Mg in Im-3m by DFT (r2SCAN) => permittivity at 633 nm (ε1) -30, permittivity at 633 nm (ε2) 7.4
Sr3Pd2Ag3 in Cmcm by DFT (r2SCAN) => permittivity at 633 nm (ε1) -4.5, permittivity at 633 nm (ε2) 12
Ca3Ni6IrB2 in No. 166 by DFT (r2SCAN) => permittivity at 633 nm (ε1) -6.1, permittivity at 633 nm (ε2) 17
HfCl3 in No. 193 by r2SCAN+rVV10 => permittivity at 633 nm (ε1) 1.6, permittivity at 633 nm (ε2) 0.15
BaAg2SnSb2 in No. 164 by r2SCAN+rVV10 => permittivity at 633 nm (ε1) 2.9, permittivity at 633 nm (ε2) 30
AgAu2AlTe4 in I-42m by r2SCAN+rVV10 => permittivity at 633 nm (ε1) 0.98, permittivity at 633 nm (ε2) 1.2
Sc3Pt2In3 in P-62m by DFT (r2SCAN) => permittivity at 633 nm (ε1) -6.0, permittivity at 633 nm (ε2) 19
La2IrGe3 in P6/mmm by DFT (r2SCAN) => permittivity at 633 nm (ε1) 3.3, permittivity at 633 nm (ε2) 20
Sc6CuSn2 in P-62m by DFT (r2SCAN) => permittivity at 633 nm (ε1) 1.9, permittivity at 633 nm (ε2) 11
Ba2Pt8Ge in No. 38 by DFT (r2SCAN) => permittivity at 633 nm (ε1) -3.7, permittivity at 633 nm (ε2) 23
Li8AuCd3 in No. 8 by DFT (r2SCAN) => permittivity at 633 nm (ε1) -12, permittivity at 633 nm (ε2) 3.9
Sc2Cu2Ga3 in No. 63 by DFT (r2SCAN) => permittivity at 633 nm (ε1) -0.59, permittivity at 633 nm (ε2) 21